AM05 predicts that potassium magnesium phosphide (KMgP) (space group P4/nmm) has a cell volume V (Z = 2) of 149.9 Å³.
rev-vdW-DF2 gives ScBN2 (space group Pmm2) a conventional cell volume of 81.67 Å³ and a number of atoms in the cell of 8.